Simulation summary

Ga4AlN5 [I-4]
functional: r²SCAN+D4
relative permittivity εr (electronic contribution, averaged over directions): 5.185
directionally averaged long-wavelength refractive index: 2.277
birefringence (ne − no): 0.000
experimental value: Al0.2Ga0.8N (alloy, P63mc): electronic permittivity 4.77 (film, in the basal plane, strained on GaN, infrared reflectance fit)

Li2PtSi3 [P63/mmc]
functional: r2SCAN
ΔEf: -0.53 eV per atom

AlO3Sn [P-31m]
functional: r2SCAN
lattice thermal conductivity along the a axis at 300 K from the Boltzmann transport equation with r2SCAN: 25.30 W/(m·K)
b-axis lattice thermal conductivity at 300 K from the Boltzmann transport equation with r2SCAN: 25.30 W/(m·K)
lattice contribution to the c-axis thermal conductivity at 300 K from Boltzmann transport theory at the r2SCAN level: 16.01 W/(m·K)
cutoff MFP giving half of the total lattice thermal conductivity at 300 K by the BTE with the r2SCAN meta-GGA: 192.7 nm
average lattice thermal conductivity κL at 300 K without isotope scattering (Boltzmann transport equation, r2SCAN): 22.67 W/(m·K)
proportion of heat-carrying phonon scattering due to four-phonon interactions in an r2SCAN BTE calculation at 300 K: 2.4 %

Ba4PdPt3 [Pmm2]
functional: r2SCAN
elastic tensor component C11: 64.1 GPa
elastic tensor component C12: 32.0 GPa
elastic tensor component C13: 31.5 GPa
elastic tensor component C22: 63.2 GPa
elastic tensor component C23: 36.6 GPa
elastic tensor component C33: 60.2 GPa

CaCu2Ge2 [I4/mmm]
functional: r2SCAN
ρλ along the worst axis: 14.6 ×10⁻¹⁶ Ω m²

CaGe2PtSi [I4mm]
functional: r2SCAN
CIE 1976 lightness: 74
redness (a*): 6
CIELAB b*: -2
C* value in CIELAB color space: 6

cubic LiBr(100) with a cubic Ir3Ge7(100) overlayer
functional: r²SCAN+rVV10
shortest nearest-neighbor distance across the interface: 2.64 Å
interface dipole potential: 0.89 eV

Sr3NiO4 [C2/m]
functional: r²SCAN+U
cell volume per atom: 14.9 Å³ per atom

La3Ni2Ru2P4 [P-3m1]
functional: r2SCAN
Ni-site Vzz: 6.41 ×10²¹ V/m²
electric field gradient asymmetry η at the nickel nucleus: 0.00
magnitude of CQ(Ni): 25.1 MHz
highest nuclear quadrupole resonance frequency of nickel: 12.6 MHz
Ru-site Vzz: -4.40 ×10²¹ V/m²
electric field gradient asymmetry η at the ruthenium nucleus: 0.00

CuAu-I ordered As2GaIn [P-4m2], arsenic–indium divacancy (VAs–VIn), ordered mixed crystal
functional: HSE06
μ_spin(q = +1): 1 μ_B
μ_spin(q = 0): 0 μ_B

Br6EuLiRb2 [Fm-3m]
functional: r²SCAN+rVV10
shortest Li–Br distance: 2.66 Å
shortest Eu–Br distance: 2.81 Å
shortest Rb–Br distance: 3.87 Å

AgIrLa2 [P21/m]
functional: r2SCAN
elastic tensor component C11: 68.9 GPa
elastic tensor component C12: 55.0 GPa
elastic tensor component C13: 37.3 GPa
elastic tensor component C22: 81.0 GPa
elastic tensor component C23: 55.6 GPa
elastic tensor component C33: 71.4 GPa

GeYZr [P4/nmm], (1 0 0) surface, 16.5 Å slab
functional: HSE12s
remark: doubtful: it includes the strain energy of another functional's geometry
surface energy per unit area: 1.61 J m-2

AlFe4Si2V [R-3m], (10-11) surface, terminated by Al over Fe, from the bulk band edges
functional: HSE06
CBM depth below vacuum: 2.40 eV

La4O7Rh [C2/m]
functional: r2SCAN
volume dependence of the magnetic moment, ∂ln m/∂ln V: 0.14
inverse volume compressibility: 119 GPa

Ba2ScInS5 [Cmc21], at 600 K
functional: r²SCAN+rVV10
median speed of heat-carrying phonons along the lowest-κ direction: 1.7 km s⁻¹
median τ of heat-carrying phonons along the direction of lowest κ: 8.6 ps